Ba$_{3}$V$_{2}$S$_{7}$ in P6$_{3}$; r²SCAN+rVV10; ∂E$_{g}$/∂p: -24.9 meV/GPa; calculated bandgap volume deformation potential α$_{V}$: 1.00 eV; calculated direct band gap deformation potential ∂E$_{g}$,dir/∂ln V: 0.83 eV; volume dependence of the magnetic moment, ∂ln m/∂ln V: 0.09; incompressibility K: 40.0 GPa
YBiO$_{4}$ in C2/c; r2SCAN; ∂E$_{g}$/∂p: 17.4 meV/GPa; calculated bandgap volume deformation potential α$_{V}$: -2.40 eV; calculated direct band gap deformation potential ∂E$_{g}$,dir/∂ln V: -2.80 eV; incompressibility K: 138 GPa
ZnNiMnO$_{4}$ in P4$_{1}$22; r²SCAN+U; ∂E$_{g}$/∂p: 6.5 meV/GPa; calculated bandgap volume deformation potential α$_{V}$: -1.25 eV; calculated direct band gap deformation potential ∂E$_{g}$,dir/∂ln V: -2.29 eV; volume dependence of the magnetic moment, ∂ln m/∂ln V: 0.44; incompressibility K: 191 GPa
Zn2TiF8 in C2/m; r2SCAN; ∂E$_{g}$/∂p: -8.8 meV/GPa; calculated bandgap volume deformation potential α$_{V}$: 0.65 eV; calculated direct band gap deformation potential ∂E$_{g}$,dir/∂ln V: 0.33 eV; incompressibility K: 74.1 GPa
ordered EuI$_{1.5}$Br$_{0.5}$ in P3m1; r²SCAN+rVV10; ∂E$_{g}$/∂p: -180 meV/GPa; calculated bandgap volume deformation potential α$_{V}$: 2.43 eV; calculated direct band gap deformation potential ∂E$_{g}$,dir/∂ln V: 2.39 eV; volume dependence of the magnetic moment, ∂ln m/∂ln V: 0.00; incompressibility K: 13.5 GPa
Y4Ti3GeO14 in R-3m; r2SCAN; ∂E$_{g}$/∂p: 9.6 meV/GPa; calculated bandgap volume deformation potential α$_{V}$: -1.99 eV; calculated direct band gap deformation potential ∂E$_{g}$,dir/∂ln V: -1.68 eV; incompressibility K: 207 GPa
CsC$_{2}$AsH$_{6}$Se$_{2}$ in C2/c; r2SCAN; ∂E$_{g}$/∂p: 27.6 meV/GPa; calculated bandgap volume deformation potential α$_{V}$: -0.24 eV; calculated direct band gap deformation potential ∂E$_{g}$,dir/∂ln V: -0.24 eV; incompressibility K: 8.8 GPa
Y$_{5}$GaS$_{9}$ in P-1; r²SCAN+rVV10; ∂E$_{g}$/∂p: -64.8 meV/GPa; calculated bandgap volume deformation potential α$_{V}$: 3.37 eV; calculated direct band gap deformation potential ∂E$_{g}$,dir/∂ln V: 3.28 eV; incompressibility K: 52.0 GPa